Computed values

Crystal & Space group & Functional & Cell volume V [Å³] & Number of atoms in the cell \\
\hline
tetragonal Fe1 Mn1 Se2 & P$\bar{4}$m2, tetragonal & r2SCAN+rVV10 & 88.12 & 4 \\